At the r2SCAN+rVV10 level, Cs2MoSe4 in Pnma shows a specific heat capacity at constant volume cV (T = 298 K) of 0.246 J/(g K). According to r2SCAN+rVV10, C₁₆H₂₁AlClN in #2 has an E(VB) − E(VB−1) of 0.04 eV.